Computed values

Within r²SCAN, Er2Cu(SO4)2(TeO3)2 (space group P-1) is found to have an isochoric heat capacity (50 K) of 76 J/(mol K), an isochoric heat capacity (100 K) of 176 J/(mol K), an isochoric heat capacity (200 K) of 298 J/(mol K), an isochoric heat capacity (298 K) of 370 J/(mol K), an isochoric heat capacity (600 K) of 466 J/(mol K) and an isochoric heat capacity (1000 K) of 500 J/(mol K).
Gd3Cu3Sb4 (space group I-43d, cubic) was studied in r²SCAN, where its isochoric heat capacity (50 K) equals 105 J/(mol K), its isochoric heat capacity (100 K) equals 191 J/(mol K), its isochoric heat capacity (200 K) equals 232 J/(mol K), its isochoric heat capacity (298 K) equals 242 J/(mol K), its isochoric heat capacity (600 K) equals 247 J/(mol K) and its isochoric heat capacity (1000 K) equals 249 J/(mol K).
Within r²SCAN, Heusler Rh2MnAl is found to have an isochoric heat capacity (50 K) of 16.8 J/(mol K), an isochoric heat capacity (100 K) of 51.2 J/(mol K), an isochoric heat capacity (200 K) of 82.0 J/(mol K), an isochoric heat capacity (298 K) of 90.8 J/(mol K), an isochoric heat capacity (600 K) of 97.6 J/(mol K) and an isochoric heat capacity (1000 K) of 98.8 J/(mol K).
Sb2O2(SO4) (space group P2_12_12, orthorhombic) was studied in r2SCAN+rVV10, where its isochoric heat capacity (50 K) equals 39.6 J/(mol K), its isochoric heat capacity (100 K) equals 79.2 J/(mol K), its isochoric heat capacity (200 K) equals 127.8 J/(mol K), its isochoric heat capacity (298 K) equals 157.5 J/(mol K), its isochoric heat capacity (600 K) equals 198.9 J/(mol K) and its isochoric heat capacity (1000 K) equals 214.2 J/(mol K).